Simulation summary

| compound | symmetry | functional | result |
|---|---|---|---|
| Ho3Ag3Mn2S8 | P-4, No. 81 | PBE | unit cell volume (Z = 1) 400.8 Å³; volume per atom 25.05 Å³ |
| SrSn2O3 | Cmcm, No. 63 | SCAN | unit-cell volume (24 atoms) 448.8 Å³; volume per atom 18.70 Å³ |
| Cs2H2Te | C2/c, No. 15 | LDA | conventional cell volume 632.4 Å³; number of formula units Z 4 |
| Ta3WMo2 | P4/mmm, No. 123 | EAM (force field) | unit cell volume 100.4 Å³; number of formula units Z 1 |
| CsMg2Cd2As3 | P4mm, No. 99 | PET-OMat-S (machine-learned potential) | conventional cell volume (Z = 1) 226.4 Å³ |
| NaLiTiCrSe4 | P2/m, No. 10 | PBEsol | unit cell volume (8 atoms) 154.9 Å³ |
| Ag2LuScO4 | R-3m, No. 166 | r2SCAN+rVV10 | cell volume V (hexagonal axes, Z = 3) 348.5 Å³; volume per atom 14.52 Å³ |
| Cu12Hg5BeIn12S30 | P1, No. 1 | r2SCANh | unit cell volume 1298 Å³; number of atoms in the cell 60 |